DFT results

Fe3Si5Tm2 (P4/mnc, tetragonal)
functional: DFT (r2SCAN)
max. spin moment in a sphere (excl. 4f moments): 0.75 μB
energy difference E_non-AM − E_AM between the most stable non-altermagnetic and altermagnetic orders: -3.1 meV per magnetic atom